Computed values

r2SCAN+rVV10 predicts that C9H13NO6S (space group P21) has a hull distance of 149 meV per atom, an E_coh of 4.68 eV per atom and a density of 1.59 g/cm^3.